DFT results

compound, symmetry, case, functional, remark, result
ScSiSe3, R-3, holes, HSE06 + SOC, -, max. power factor/τ (T = 300 K) 22 ×10¹⁰ W/(m K² s); max. power factor/τ (T = 600 K) 31 ×10¹⁰ W/(m K² s); max. power factor/τ (T = 900 K) 32 ×10¹⁰ W/(m K² s)
Mg3Pt2Ge2, Pbcm, -, DFT-r2SCAN, -, worst-axis ρ0λ 46.9 ×10⁻¹⁶ Ω m²
germanium disulfide, P4_2/nmc, Ni substitutional on Ge (Ni_Ge), r²SCAN+rVV10 with HSE06 band edges, further charges may be stable, number of unpaired spins in charge state 0 4; number of unpaired spins in charge state -1 3; number of unpaired spins in charge state -2 2
ordered In0.5Al0.5Se, Cm, -, r²SCAN+rVV10, -, effective mass of conduction electrons along a direction inclined 11° to the reciprocal lattice vector a* 0.13 m0; electron effective mass along [010] 0.37 m0; electron effective mass at 11° from the c axis 0.50 m0
NbMoAs2, Imm2, -, DFT-PBEsol, -, Poisson's ratio (Hill) 0.272; polycrystalline P-wave velocity 6.184 km/s; S-wave velocity of the polycrystalline material 3.462 km/s; ΘD (elastic) 451.1 K
K3Nb3O6(BO3)2, P31m, -, DFT-r2SCAN, -, ab-plane hole mass 6.8 m0; hole effective mass along the c axis 13 m0
Hf2ZrIrN, Cmcm, -, DFT-r2SCAN, -, CIELAB lightness L* 76; a* (CIELAB colour) -1; CIELAB yellow-blue coordinate b* 5; chroma in the CIE L*a*b* colour space 5
BaMgBiH, P4/nmm, -, DFT-r2SCAN, -, average volume per atom 27 Å³ per atom
a-Si10C63N7H20 (density 2.733 g/cm³), -, -, r²SCAN+rVV10, a learned potential made the glass; the glass is under strong stress; this method failed its lab check; its conductivities tend to be low, AF thermal conductivity at 100 K 0.417 W/m-K; AF thermal conductivity at 150 K 0.731 W/m-K; AF thermal conductivity at 200 K 1.01 W/m-K; AF thermal conductivity at 250 K 1.25 W/m-K; AF thermal conductivity at 400 K 1.72 W/m-K; AF thermal conductivity at 500 K 1.90 W/m-K
BaLaMgRuO6, I-4, -, DFT-r2SCAN, -, energy separation to the next valence band of the same spin 0.27 eV
La3YSb2, Ibam, -, r²SCAN+rVV10, -, worst-axis ρ0λ 108 ×10⁻¹⁶ Ω m²; current spin polarisation P 23 %
Zr3Nb2Sn2Si, P6_3/mmc, -, DFT-r2SCAN, -, total magnetic moment per atom 0.0 μ_B/atom